Simulation summary

Boltzmann transport at a constant relaxation time (r2SCAN's bands fitted to HSE06's, with spin-orbit coupling) predicts that BaSnGeSbAs (P42) (temperature: 300, bands: hse06, doping: 19) has a thermopower at n = 10¹⁹ cm⁻³ and T = 300 K within the constant scattering time approximation of -279 μV K⁻¹, a conductivity effective mass m*c for 10¹⁹ cm⁻³ n-type doping at 300 K of 0.31 m0, an n-type complexity factor Nv*K* at 300 K and n = 10¹⁹ cm⁻³ of 4.7, an n-type PF_max (300 K, τ = 10 fs) of 12.4 μW/(cm K²), a peak thermoelectric power factor (PF) for electrons along the most favorable axis at 300 K with a constant relaxation time of 10 fs of 17.4 μW/(cm K²) and a thermoelectric power factor (PF) anisotropy ratio, best/worst axis, with electron doping optimized for the best axis (T = 300 K) of 7.1.